Calculated properties

1. PN3H6F2 (R32, no. 155): r²SCAN+rVV10 E_f -0.9 eV/atom
2. Cd4ZnTe5 (R3m), Te on Zn's site: r²SCAN+rVV10 with HSE06 band edges ε(+2/+1) − Ev 0.03 eV, Ec − ε(+2/+1) 1.54 eV, ε(+1/0) − Ev 0.29 eV, Ec − ε(+1/0) 1.28 eV, ε(0/−1) − Ev 1.25 eV, Ec − ε(0/−1) 0.32 eV
3. Mo2Al3 (I4/mmm, no. 139), at a pressure of 4.5 GPa: r2SCAN lattice parameter a 3.291 Å, lattice parameter c 13.70 Å, mass density 6.107 g/cc, mean NN distance 2.628 Å, minimum distance from Mo to its nearest neighbors 2.549 Å, longest Mo bond length in the first coordination shell 2.883 Å
4. In2SnTe (I-42d), (001) surface, ending in half a plane of In over SnTe: r²SCAN+rVV10 surface energy 0.7 J m-2
5. Rb3VTe2Se2 (Fmm2): r²SCAN+rVV10 average electron effective mass 1.30 m_0
6. Cs6K3AlBi4 (P63/mmc, no. 194): r²SCAN+rVV10 n(Cs 5p) per atom summed over filled states 6.0, centre of gravity of the occupied Cs 5p states with respect to the top of the valence band -9.94 eV, n(K 3p) per atom summed over filled states 6.0, centre of gravity of the occupied K 3p states with respect to the top of the valence band -14.89 eV, n(Al 3p) per atom summed over filled states 2.0, n(Bi 6s) per atom summed over filled states 1.8
7. Hf2InP (P63/mmc, no. 194), -0.75% biaxial strain parallel to (0001): r2SCAN volume per atom 20 Å^3/atom
8. Fe2CoGa (P4/mmm, no. 123): r2SCAN magnetization 1.67 T, DOS spin polarization at EF -14 %; vs experiment: Fe2CoGa (L2_1, Fm-3m): saturation moment per atom 1.27 μB
9. Ti3CrN4 (Pmmm, no. 47): PBEsol+DMFT max. long-lived d moment (PM state) 2.138 μB, largest instantaneous d-shell magnetic moment 2.592 μB
10. Sr3SnS4 (Pmmm, no. 47): r²SCAN+rVV10 (remark: has imaginary modes; without LO-TO splitting) highest Γ-point phonon frequency 252 1/cm
11. Ca2Cu4GeSb3 (P-4m2): r2SCAN E_f -0.4 eV/atom
12. NdZn5 (P6/mmm, no. 191): r2SCAN phonon energy ħω below which 50% of the resistivity ρ(77 K) arises 10 meV
13. KRhZnH6 (P312, no. 149): r2SCAN electron effective mass for density of states calculations 1.3 m_0, NC (300 K) 3.9e+19 cm^-3, energy difference between the first and second conduction bands 1.94 eV, hole effective mass mp* 0.98 m_0, mdh* 1.7 m_0, hole effective density of states (Nv) at 300 K 5.7e+19 cm^-3
14. Mg5In6Al (Immm, no. 71): r2SCAN lightness (L*) 94, redness (a*) 0.00, CIELAB b* -1, CIELAB chroma C* 1
15. CuTa2O6 (Immm, no. 71): r2SCAN E_hull 20 meV per atom, atomisation energy per atom 6.65 eV/atom, mass density 8.14 g/cc, formation enthalpy with spin-orbit coupling -2.552 eV/atom
16. NaIO3 (R3m, no. 160): LDA calculated bandgap 0.3 eV